Calculated properties

1. intermetallic Cr₃MnNi₁₂ in No. 123: r2SCAN meta-GGA unit-cell volume (Z = 1) 176.3 Å³
2. intermetallic HfPdAgSn in No. 216: MS-PBEl volume of the unit cell 291.7 Å³, number of formula units Z 4
3. Hf₅Ga₂C₃ (hafnium gallium carbide) in No. 166: r2SCAN meta-GGA volume of the unit cell (hexagonal axes) 462.9 Å³, number of formula units Z 3
4. chalcopyrite BeSiN₂: r2SCAN meta-GGA cell volume (16 atoms) 133.2 Å³, volume per atom 8.322 Å³
5. Sc₄Rh₈Zn₂AlGa in No. 139: r2SCAN meta-GGA conventional cell volume 475.1 Å³, number of formula units Z 2
6. Nb4TaMo3 in P4/mmm: r2SCAN meta-GGA volume of the unit cell 136.0 Å³, number of atoms in the cell 8
7. intermetallic RbAu₄Sn₅ in No. 187: r2SCAN meta-GGA unit-cell volume 268.3 Å³, number of atoms in the cell 10
8. V7Pd in Im-3m: HISS cell volume 208.1 Å³, number of formula units Z 2
9. Sc₃AlN₄ (scandium aluminum nitride) in No. 221: r2SCAN meta-GGA cell volume V 85.88 Å³, number of atoms in the cell 8
10. Nb11Mo in Immm: SOGGA11 (remark: doubtful: it relaxed to a cell whose proportions differ from the given one's by over 8%) unit-cell volume 420.4 Å³, number of formula units Z 2
11. Ba₃SrZr₂Pb₂O₁₂ in No. 107: DFT (PBEsol) conventional cell volume 598.7 Å³, number of formula units Z 2
12. Mn2ThSe4 in I422: r2SCAN meta-GGA unit cell volume (Z = 2) 337.8 Å³
13. AgBi4Te2 in R3m: r²SCAN+rVV10 conventional cell volume (hexagonal axes, 42 atoms) 1340 Å³
14. intermetallic Au₈Ag in No. 139: PET-OMat-S (machine-learned potential) unit-cell volume 322.7 Å³, number of atoms in the cell 18
15. AuMnO₂ (gold manganese oxide) in No. 12: r2SCAN meta-GGA (remark: not the ground state) unit cell volume 100.8 Å³, number of formula units Z 2, volume per atom 12.59 Å³
16. Fe3Co4Al in I41/amd: r2SCAN meta-GGA volume of the conventional unit cell (Z = 4) 366.4 Å³
17. CoCu4Ti7 in Cmm2: EAM (force field) unit cell volume (Z = 2) 364.1 Å³
18. scheelite-type KO₄I: MACE-MPA-0 (machine-learned potential) cell volume (Z = 4) 455.3 Å³, volume per atom 18.97 Å³
19. Zn₂SSe in No. 115: optB88-vdW unit cell volume 88.65 Å³, number of atoms in the cell 4
20. SrNb₂O₅ (strontium niobium oxide) in No. 47: r2SCAN meta-GGA unit-cell volume (Z = 1) 104.8 Å³, volume per atom 13.10 Å³
21. HfTiCu in P4/nmm: vdW-DF3-opt2 unit cell volume (6 atoms) 99.21 Å³
22. VNbC (vanadium niobium carbide) in No. 156: PET-OMat-S (machine-learned potential) cell volume (Z = 1) 37.92 Å³
23. intermetallic V₄Mo₃W in No. 69: r2SCAN meta-GGA unit cell volume 462.4 Å³, number of formula units Z 4, volume per atom 14.45 Å³
24. Cd₂SeTe in No. 156: DFT (PBE) conventional cell volume 133.8 Å³, number of formula units Z 1
25. SnGe₆Se₅Te₂ in No. 44: DFT (PBEsol) volume of the unit cell 670.2 Å³, number of formula units Z 2
26. BaCuO2 in Cmcm: r2SCAN meta-GGA cell volume 263.5 Å³, number of formula units Z 4
27. KLi₂AuO₂ (potassium lithium gold oxide) in No. 107: SevenNet-0 (machine-learned potential) volume of the conventional unit cell (12 atoms) 182.2 Å³
28. Y8PtSb3Te4 in R-3m: r²SCAN+rVV10 unit-cell volume (hexagonal axes, Z = 3) 1392 Å³
29. intermetallic Mn₂Ir₄GaAl in No. 123: DFT-LDA unit-cell volume (8 atoms) 105.5 Å³
30. beta-NaS: PBE+D4 unit cell volume 174.8 Å³, number of atoms in the cell 8
31. Nb₃TiGe₂Sn₂ in No. 156: r²SCAN+SOC conventional cell volume (Z = 1) 157.4 Å³, volume per atom 19.67 Å³
32. In in I4/mmm: rVV10 unit cell volume (2 atoms) 56.65 Å³